1. Pd7Au5 (C2/m, no. 12): r2SCAN meta-GGA unscreened plasma frequency 4.63 eV, root-mean-square Fermi velocity 3.53 ×10⁵ m/s, ρ0λ product 10.7 ×10⁻¹⁶ Ω m², smallest intraband plasma frequency 3.62 eV, largest principal plasma frequency 5.36 eV, resistivity scaling figure of merit ρλ for the best axis 7.22 ×10⁻¹⁶ Ω m²
2. Pd2Pt9In (P4/mmm, no. 123): r2SCAN meta-GGA density of states at the Fermi energy 1.36 per eV per atom
3. GdIrCu (Imma, no. 74): r2SCAN meta-GGA E_form -0.56 eV atom⁻¹
4. Sr2PdCu4Ga3 (P-4m2, no. 115): r2SCAN meta-GGA ⟨q_Bader⟩(Sr) 1.38 e, ⟨q_Bader⟩(Pd) -0.67 e, ⟨q_Bader⟩(Cu) -0.39 e, ⟨q_Bader⟩(Ga) -0.17 e
5. Hf2Ga (I4/mcm, no. 140): PBEsol+SOC plasma frequency 4.1 eV, ⟨v_F²⟩^(1/2) 0.38 ×10⁶ m/s, logarithmic moment ωln of the Eliashberg function 12 meV, root-mean-square phonon energy ħω_2 weighted by electron–phonon coupling 14 meV, Eliashberg function moment 2∫ω α²F(ω) dω 99 meV², phonon energy at 50% of the integrated e-ph coupling strength λ 11 meV
6. Ti3Zn2O (P4132, no. 213), (100) face, Ti termination above Zn: r2SCAN meta-GGA electron work function 3.70 eV
7. Hf2V3Ir (R-3m, no. 166): PBEsol+SOC plasma frequency 3.1 eV, ⟨v_F²⟩^(1/2) 0.35 ×10⁶ m/s, logarithmic moment ωln of the Eliashberg function 22 meV, root-mean-square phonon energy ħω_2 weighted by electron–phonon coupling 25 meV, Eliashberg function moment 2∫ω α²F(ω) dω 130 meV², phonon energy at 50% of the integrated e-ph coupling strength λ 28 meV
8. ordered Ba0.5Sr0.25Ca0.25 (P4mm, no. 99): r2SCAN meta-GGA unit-cell parameter a 4.971 Å, length of lattice vector c 9.248 Å, ρ_calc 2.924 g cm⁻³, mean nearest-neighbor separation 4.146 Å, minimum interatomic distance 4.086 Å
9. ScMn6Ga6 (Imm2): r2SCAN meta-GGA ρλ along the worst axis 53.6 ×10⁻¹⁶ Ω m²
10. CaTi2O4 (Cmcm, no. 63), Pd_{Ti}, 1 out of 12: SCAN+rVV10 mean density of states in a window of roughly ±0.4 eV centred on EF 0.367 states/eV per atom
11. Na2PbHgCl6 (R3, no. 146): r2SCAN+rVV10 shifted to the HSE06 gap RI (long-wavelength limit) 1.89, ε∞ 3.59, n(589 nm) 1.96, long-wavelength refractive-index anisotropy 0.017, birefringence at 589 nm 0.017, Vd 18
12. TmAgSe2 (P212121, no. 19): r2SCAN meta-GGA effective mass of holes in the b direction 0.46 m_e, mh* along c 0.60 m_e, effective mass of holes in the a direction 0.92 m_e
13. LaGa2Ge2 (P-3m1, no. 164): r2SCAN meta-GGA cell volume per atom 22.8 Å³ per atom
14. Mg14CoFeO16 (Pmmm): r2SCAN+U n-type DOS effective mass 17 m_e, NC (300 K) 1.7e+21 per cm³, E(next same-spin CB) − E(lowest CB) 0.84 eV, hole DOS mass mdh 16 m_e, VB effective density of states at 300 K 1.6e+21 per cm³, energy separation to the next valence band of the same spin 0.88 eV
15. In(101)/B-type pentoxide-type Nb2O5(111) interface: r2SCAN+rVV10 with HSE06 band edges ΦBn 0.46 eV
16. Pt2NiZn (Pmmm, no. 47), spin-polarized, FM: r2SCAN meta-GGA total magnetic moment per atom 0.32 μB/atom